Computed values

Ni2MoGa (P4/mmm, tetragonal) | r²SCAN (remark: metallic, and in good metals electrons carry most of the heat) | electronic heat conductivity λ_e at 300 K by the Wiedemann–Franz–Lorenz law: 38 W/m-K | Pugh ratio (K/G): 2.40 | longitudinal acoustic velocity: 5.95 km/s | S-wave velocity V_S: 3.08 km/s | average sound speed v_avg: 3.45 km/s | Debye temperature: 444 K | lower limit of lattice thermal conductivity: 1.3 W/m-K
a-HfO2 with a largely disordered TlZr overlayer, interfacial oxygen 7 nm⁻² | r²SCAN (remark: a learned potential made the glass) | Φ_m,vac (separated metal slab): 4.213 eV
Li2BaSiTe4 (I-42m, tetragonal), (100) surface plane | r²SCAN | surface energy γ: 0.33 J/m^2
Pt2SnSb (Pmma, orthorhombic) | r²SCAN | number of electrons in occupied 5d states per Pt atom: 9.0 | Pt 5d-band center vs. E_F (occupied states): -3.93 eV | number of electrons in occupied 5s states per Sn atom: 1.5 | Sn 5s-band center vs. E_F (occupied states): -7.78 eV | number of electrons in occupied 5p states per Sn atom: 2.5 | Sn 5p-band center vs. E_F (occupied states): -3.90 eV
Rh6IrPd (P4/mmm, tetragonal), Ir-193 Moessbauer spectrometry | r²SCAN | isomer shift at Ir nuclei with respect to a metallic Ir absorber: 0.78 mm/s
ZrPtGa (P-62c, hexagonal) | r²SCAN | ħω_p,a: 1.1 eV | c-axis plasma frequency: 2.9 eV
TiMoAl4 (I-4m2, tetragonal), neutral molybdenum vacancy defect (VMo), supercell size: 48 atoms, reference: pure elements | HSE (remark: doubtful: it includes the strain energy of another functional's geometry) | E_f: 0.31 eV
C32H24Cl2Cu2N4O6 (P-1, triclinic) | r²SCAN+rVV10 | Cl quadrupolar coupling constant C_Q (absolute value): 9.62 MHz | highest nuclear quadrupole resonance frequency of chlorine: 5.26 MHz
tetragonal PrOBr(001)/trigonal BaZnO2(01-12) stack | r²SCAN+rVV10 with HSE06 band edges (remark: 4f levels left out) | valence-band edge of PrOBr above that of BaZnO2: -0.33 eV | conduction-band edge of PrOBr above that of BaZnO2: 1.07 eV
La2Pd2O5 (P42/m, tetragonal), palladium antisite on the lanthanum site (PdLa) | HSE (remark: further charges may be stable) | acceptor ionization energy (-/0): 0.65 eV | (-/0) level's depth below the conduction band minimum: 2.22 eV
CrV3O9 (C2/c) | HSE | calculated direct band gap: 3.30 eV
MgHf3Co8 (P3m1) | r²SCAN + SOC | magnetization due to electron spin: 0.73 T
BaPtGa3 (I4mm) | r²SCAN | number of electrons in occupied 5p states per Ba atom: 5.9 | Ba 5p-band center vs. E_F (occupied states): -13.21 eV | number of electrons in occupied 5d states per Pt atom: 9.1 | Pt 5d-band center vs. E_F (occupied states): -3.28 eV | number of electrons in occupied 4s states per Ga atom: 1.3 | Ga 4s-band center vs. E_F (occupied states): -6.05 eV
Li2Mg6Au (P-3m1, trigonal) | r²SCAN | CIE L*: 90 | color coordinate a*: 0.00 | color parameter b*: 0.00 | C*_ab: 0.00
CaFe3Si2 (P6/mmm, hexagonal) | r²SCAN | reflectance dip wavelength: 530 nm | minimum reflectance of the dip: 46 %
a-Si–Al–O–N (36.4 at.% Si, 5 at.% Al, 15.2 at.% O and 43.4 at.% N) | r²SCAN+rVV10 (remark: a learned potential made the glass) | volumetric mass density: 2.941 g/cm3 | Young's modulus of elasticity: 205.309 GPa | average number of nearest neighbors per cation: 4.045 | average bond distance: 1.738 angstrom | formation energy per atom: -1.526 eV per atom